Calculated properties

crystal & case & theory & formation enthalpy [eV] \\
\hline
enargite (Cu3AsS4) & neutral V_As, As-rich chemical potentials & r²SCAN & 2.60 \\